Computed values

Compound  Space group  Case  Functional  Remark  Result
tetragonal LuScCu2O2Se2  P4mm, No. 99  -  rSCAN  -  theoretical band gap 1.4 eV
orthorhombic K2LiInAs2  Cmce, No. 64  at a temperature of 300 K  r2SCAN+rVV10  -  median group speed of heat-carrying modes in the direction of best heat conduction 1.7 km s⁻¹; median lifetime of phonons carrying heat along the best-conducting direction 11 ps
Ca3MgAl8  R3m  -  DFT-r2SCAN  metallic, and in good metals electrons carry most of the heat  ratio of bulk modulus to shear modulus 1.68; longitudinal sound velocity 6.77 km s⁻¹; v_t 3.90 km s⁻¹; v_m 4.33 km s⁻¹; Debye characteristic temperature 470 K; κ_min 1.1 W m⁻¹ K⁻¹
betaI-Li2CoSiO4  -  -  DFT-HSE06  -  theoretical band gap 5.0 eV
C10H10Cl5FeN2  Ama2  -  r2SCAN+rVV10  -  energy above the ground-state hull 171 meV/atom; atomisation energy per atom 4.67 eV per atom; theoretical density 1.90 g/cm3
monoclinic Sr16Ta7MoO24N7F  Pm, No. 6  -  DFT-HSE06  -  theoretical band gap 1.5 eV
MnRhIr4  C2/m  -  DFT-r2SCAN  -  Mn 3d projected DOS at the Fermi level (states/eV per Mn atom) 0.50; Rh 4d projected DOS at the Fermi level (states/eV per Rh atom) 0.68; Ir 5d projected DOS at the Fermi level (states/eV per Ir atom) 0.93
orthorhombic GeSbSe  Pnna, No. 52  -  r2SCAN+rVV10  -  volume 30 A^3/atom